* IrTa7 in Pm-3, No. 200: optB86b-vdW electronic density of states near the Fermi level (within about 0.4 eV) 0.884 states/eV per atom
* NiVGe in P-6m2, No. 187: OFR2 electronic density of states near the Fermi level (within about 0.4 eV) 1.044 states/eV per atom
* Sr2Rh2Ga3 in C2/m, Ni substituting for Rh, 1 in 8: r²SCAN+rVV10 (remark: doubtful: the cells may differ in a second way, such as a distortion that only some of them made, so their differences needn't come from the stated change) electronic density of states near the Fermi level (within about 0.4 eV) 0.405 states/eV per atom
* LaPd2SbAs in P4/nmm: LDA electronic density of states near the Fermi level (within about 0.4 eV) 0.386 states/eV per atom
* InNi2 in Pnma, No. 62, +1% uniaxial strain parallel to [001]: r²SCAN electronic density of states near the Fermi level (within about 0.4 eV) 0.748 states/eV per atom, energy difference ΔE with respect to the unstrained lattice 0.574 meV per atom, uniaxial stress (tension positive) 1.510 GPa